- PtBa₂H₄ (space group I4/mmm): r²SCAN+rVV10 shear modulus 15 GPa, E-modulus 40 GPa